YInV2O8 (#82) by SevenNet-0 (machine-learned potential) -> cell volume (Z = 2) 285.0 Å³
Na4WO5 (#2) by r2SCAN+rVV10 -> cell volume V 233.8 Å³, number of atoms in the cell 20, volume per atom 11.69 Å³
BeInAlTeSe3 (P1) by GGA-PBEsol -> unit cell volume (Z = 1) 176.5 Å³
NiAgCuAl (#216) by SevenNet-0 (machine-learned potential) -> unit cell volume 217.2 Å³, number of atoms in the cell 16, volume per atom 13.58 Å³
AlGaSb2 (#115) by GGA-PBE -> cell volume 119.9 Å³, number of formula units Z 1
Au2ZnSiS4 (#121) by GGA-PBEsol -> unit cell volume (Z = 2) 319.7 Å³, volume per atom 19.98 Å³
BiCu6Se6 (#62) by r²SCAN -> unit cell volume (52 atoms) 1038 Å³, volume per atom 19.96 Å³
Sr2AlNbO6 (#123) by GGA-PBEsol -> unit-cell volume (Z = 1) 119.5 Å³
Ga3YN4 (#160) by r²SCAN -> conventional cell volume (hexagonal axes) 310.4 Å³, number of formula units Z 3
Pd3InC (Pm-3m) by GGA-PBEsol -> conventional cell volume 71.07 Å³, number of formula units Z 1
Ca3Ni4B4N3 (I4/mmm) by r²SCAN -> unit cell volume 311.4 Å³, number of atoms in the cell 28, volume per atom 11.12 Å³
Co3Zn2Si (#164) by optPBE-vdW -> unit cell volume 68.91 Å³, number of formula units Z 1
LaBr3 (P63/mmc) by GGA-PBEsol -> cell volume V 223.3 Å³, number of atoms in the cell 8, volume per atom 27.91 Å³
BaPdGe3 (#42) by GGA-PBEsol -> cell volume 422.7 Å³, number of atoms in the cell 20
La4PdSeS2 (P2/m) by MACE-MPA-0 (machine-learned potential) -> cell volume V 215.8 Å³, number of formula units Z 1
HgSb2Se2Cl2 (#12) by r²SCAN -> cell volume V 411.5 Å³, number of atoms in the cell 14